Within DFT (r2SCAN), the MnCu$_{4}$In(10-11) surface (P6$_{3}$mc) (half a plane of Cu termination above 2 Cu and In) is found to have an electron work function of 4.37 eV.

Cs$_{3}$TaSe$_{2}$Po$_{2}$ (Fmm2) was studied in DFT (PBEsol), where its static dielectric constant ε$_{0}$ equals 8.0.

Within hybrid DFT (HSE06), Na$_{2}$CoGaO$_{4}$ (R-3m) is found to have a theoretical direct gap E$_{g}$^dir of 4.41 eV, a density of 5.09 g/cm^3 and an energy above the lowest-energy combination of other phases of 34 meV per atom.

K$_{6}$InO$_{4}$ (P6$_{3}$mc) was studied in DFT (r2SCAN), where its visible light transmittance of a 10 nm film equals 95 %, its width of the hyperbolic frequency range equals 0.42 eV and its mean imaginary part of the interband dielectric function from 800 to 2500 nm equals 5.6.

N-type carriers in Y$_{2}$Ti$_{4}$O$_{11}$ (C2/c) was studied in HSE06 + SOC (remark: The electrons are so heavy that they may hop rather than move in bands, which the calculation assumes), where its thermoelectric power (TEP) at 600 K with doping of 1e+18 per cubic centimetre equals -792 uV/K, its thermoelectric power (TEP) at 600 K with doping of 1e+19 per cubic centimetre equals -594 uV/K, its thermoelectric power (TEP) at 600 K with doping of 1e+20 per cubic centimetre equals -395 uV/K and its thermoelectric power (TEP) at 600 K with doping of 1e+21 per cubic centimetre equals -197 uV/K.

Within DFT (r2SCAN), Ti$_{2}$BiSb (Pbcm) is found to have a PDOS(E$_{F}$) of titanium 3d orbitals per eV per atom of Ti of 1.23, a PDOS(E$_{F}$) of bismuth 6s orbitals per eV per atom of Bi of 0.001, a PDOS(E$_{F}$) of bismuth 6p orbitals per eV per atom of Bi of 0.049, a PDOS(E$_{F}$) of antimony 5s orbitals per eV per atom of Sb of 0.002 and a PDOS(E$_{F}$) of antimony 5p orbitals per eV per atom of Sb of 0.033.

Within DFT (r2SCAN), a substitutional La impurity at the Y site in YPd$_{7}$ (Fm-3m) (site fraction 1/4) is found to have a lattice parameter a of 8.020 Å, an average bond length at the dopant site (12 nearest neighbors) of 2.867 Å and a relative change in volume per atom of 0.939 %.

slawsonite (SrAl$_{2}$Si$_{2}$O$_{8}$) was studied in DFT (r2SCAN), where its valence-band separation E$_{v1}$ − E$_{v2}$ equals 0.00 eV.

Ba$_{3}$NbAs$_{3}$O (Pnma) was studied in r²SCAN+rVV10, where its highest phonon frequency ω$_{max}$ equals 673 cm^-1, its frequency of the uppermost LO branch as q → 0 equals 673 cm^-1, its mean vibrational frequency equals 161 cm^-1, its equivalent Debye temperature for the first phonon frequency moment equals 310 K, its widest phononic band gap equals 289 cm^-1 and its zero-point vibrational energy (ZPVE) equals 30.0 meV per atom.

Y$_{2}$RhSbO$_{7}$ (Imma) (at a temperature of 600 K) was studied in DFT (r2SCAN), where its 50% thermal conductivity accumulation frequency at 100 nm grain size equals 78 cm^-1 and its 90% thermal conductivity accumulation frequency at 100 nm grain size equals 285 cm^-1.

Co2(AsO4)Cl (P21/m) (at 300 K) was studied in r²SCAN+U, where its cubic force at classical thermal amplitudes (% of harmonic) equals 17, its four-phonon scattering as a percentage of all scattering of heat-carrying phonons equals 12 and its tunnelling contribution as a percentage of thermal conductivity equals 8.

Within DFT (r2SCAN), Co$_{5}$Ir$_{4}$ (I4/mmm) is found to have a magnitude of the Ir spin magnetic moment with spin-orbit coupling of 0.25 μ_B and a net spin moment μ$_{S}$ from a spin-orbit calculation of 9.89 μB per formula unit.